formula, symmetry, case, method, Néel temperature in the mean-field approximation from a fit to HSE06 energies of magnetic configurations [K], "θCW (HSE06, fit to magnetic configurations) [K]", "spin-wave bandwidth (HSE06, total-energy mapping) [meV]", HSE06 magnon velocity vm by the energy-mapping method [km s⁻¹]
Cu2NiCl6, C2/m, transition: Néel, HSE06 fit to orders, 59, 47, 52, 2.3